Calculated properties

formula & space group & system & method & remark & result \\
\hline
CoNiV4Se8 & P-1 & at 5 GPa & r2SCAN & - & calculated E$_{gap}$ 0.00 eV \\
Pt$_3$Ni$_2$CuAl$_6$ & No. 65 & neutral aluminum-site vacancy (next to 6 Al, 4 Ni and 4 Pt), 24 atoms per supercell, pure elements as reference & AM05 & doubtful: it includes the strain energy of another functional's geometry & formation enthalpy 2.28 eV \\
antiperovskite Gd$_3$AlC & - & - & r2SCAN & metallic, and in good metals electrons carry most of the heat & ratio of bulk to shear moduli (K/G) 1.29; longitudinal sound velocity 4.66 km s⁻¹; sound velocity v$_T$ (shear mode) 2.88 km s⁻¹; mean acoustic wave velocity 3.17 km s⁻¹; Debye temperature 327 K; amorphous limit of the lattice thermal conductivity 0.69 W/m-K \\
CaAg$_3$Ge$_2$ & No. 71 & - & r2SCAN & - & unscreened Drude plasma frequency ħω_p 4.25 eV; smallest principal value of unscreened ħω_p 3.52 eV; lowest-energy plasmon 12.12 eV; solar absorptance of an opaque sample 44 %; visible transmittance T$_{vis}$ at a film thickness of 10 nm 33 %; width of the photon-energy range with hyperbolic dispersion 0.00 eV \\
Ca$_2$LaY$_5$Te$_8$ & No. 12 & - & r2SCAN+rVV10 & - & intermediate principal plasma energy normalized to the largest 0.91; solar absorptance of a flat surface 52 %; luminous transmittance in daylight (200 nm film) 5 %; −Re(ε)/Im(ε) at a wavelength of 555 nm 0.00; reflectance (555 nm) 10 %; reflectivity difference ΔR between polarisations at λ = 555 nm 2 points \\
La$_2$Sn$_2$O$_7$ & No. 227 & - & HSE06 & - & net magnetization 0.00 Bohr magnetons per atom \\
NaTaBr6 & R-3 & - & r2SCAN+rVV10 & - & mean atomic volume 29.8 Å3/atom \\
MgZr$_5$In$_3$ & No. 193 & - & r2SCAN & - & shear modulus 54.2 GPa; Young's modulus of elasticity 137 GPa; Poisson's ratio 0.26; ρ$_{calc}$ 6.86 g/cm³; inverse volume compressibility 96.8 GPa; elastic anisotropy (universal index) 0.31 \\
CaNd$_3$Ru$_4$O$_{12}$ & No. 6 & neutral oxygen-site vacancy, oxygen-rich environment & r2SCAN & - & formation enthalpy 4.11 eV \\
EuPt$_4$B & No. 191 & - & r2SCAN & - & η$_Q$(B) 0.00 \\
HfRu$_5$Ga$_4$ & No. 123 & - & r2SCAN & - & calculated E$_{gap}$ 0.00 eV \\
C24H26N6O4 & P-1 & - & r2SCAN+rVV10 & - & electron eff. mass (5° off the (100) normal) 4.1 m_e; conduction-band effective mass at 24° to the b direction 12 m_e; electron effective mass along an axis tilted 10 degrees from [01$\bar{1}$] 18 m_e \\
MnI$_2$ bilayer & - & - & r2SCAN+rVV10 & - & work of separation 0.201 J m-2; shear stiffness K$_s$ 8.84 GPa/nm; interlayer gap d$_{gap}$ (nucleus to nucleus) 3.53 Å \\
Co$_2$CrS$_4$ & No. 74 & - & r2SCAN & - & VB1–VB2 splitting in the spin channel of the VBM 0.18 eV \\
CdHg$_2$S$_3$ & No. 9 & - & PBEsol & - & lowest optical-branch frequency at the BZ center (negative for an imaginary mode) 24.94 1/cm \\
Fr$_2$Rb$_3$IO$_6$ & No. 12 & - & HSE06 & - & calculated E$_{gap}$ 3.08 eV \\